Calculated properties

## cubic Cs2UI6 [Fm-3m, cubic]
PET-OMat-S (machine-learned potential) results
cell volume (Z = 4): 1832 Å³

## Hf4CuZnN2 [P-6m2]
DFT-PBEsol results
volume of the conventional unit cell (8 atoms): 119.5 Å³

## tetragonal Th3GeO8 [P4/nbm, tetragonal]
DFT-HSE06 results
unit cell volume (24 atoms): 325.2 Å³

## HfZnP [P4/nmm]
r2SCAN+rVV10 results
unit cell volume (6 atoms): 104.9 Å³

## SrBr2 [P4/n]
r2SCAN+rVV10 results
cell volume V (30 atoms): 948.3 Å³

## orthorhombic BaAu2In2 [Pnma, orthorhombic]
DFT-r2SCAN results
volume of the conventional unit cell: 525.2 Å³
number of formula units Z: 4
volume per atom: 26.26 Å³

## orthorhombic SnGe2SiO8 [Pmmm, orthorhombic]
DFT-PBE results
volume of the unit cell: 121.1 Å³
number of formula units Z: 1

## monoclinic CdMnS2 [Cm, monoclinic]
DFT-PBEsol results
cell volume V (Z = 6): 547.4 Å³

## rhombohedral ScTaC2 [R-3m, rhombohedral]
DFT-PBE results
volume of the unit cell (hexagonal axes): 140.8 Å³
number of atoms in the cell: 12

## SrInB2O6 [R-3]
DFT-r2SCAN results
cell volume (hexagonal axes): 376.4 Å³
number of atoms in the cell: 30
volume per atom: 12.55 Å³

## tetragonal RbCaSb [P4/nmm, tetragonal]
DFT-r2SCAN results
unit cell volume (Z = 2): 246.8 Å³
volume per atom: 41.13 Å³

## antiperovskite Co3InN
SevenNet-l3i5 (machine-learned potential) results
cell volume: 57.23 Å³
number of atoms in the cell: 5

## orthorhombic Al3BP2As2 [Pmm2, orthorhombic]
DFT-r2SCAN results
cell volume V: 154.9 Å³
number of formula units Z: 1

## orthorhombic Sc3Zn4Si4 [Immm, orthorhombic]
PET-OMAD-S (machine-learned potential) results
cell volume: 349.6 Å³
number of formula units Z: 2

## cubic ZrRuCoGa [F-43m, cubic]
DFT-r2SCAN results
unit cell volume: 231.8 Å³
number of atoms in the cell: 16
volume per atom: 14.49 Å³

## GeBi2Te4 [R-3m]
rev-vdW-DF2 results
volume of the conventional unit cell (hexagonal axes, Z = 3): 680.9 Å³
volume per atom: 32.43 Å³